Formula & Symmetry & Theory & Bulk modulus K [GPa] \\
\hline
cesium peroxide & Immm, orthorhombic & r²SCAN+rVV10 & 29 \\
CsCl-type ScAl & - & r2SCAN & 82 \\